Computed values

| Formula | Symmetry | Functional | Elastic tensor component C11 [GPa] | Elastic tensor component C12 [GPa] | Elastic tensor component C13 [GPa] | Elastic tensor component C22 [GPa] | Elastic tensor component C23 [GPa] | Elastic tensor component C33 [GPa] |
|---|---|---|---|---|---|---|---|---|
| monoclinic CaLaFeMoO6 | #7 | r²SCAN+U and HSE06 | 271 | 151 | 121 | 263 | 120 | 295 |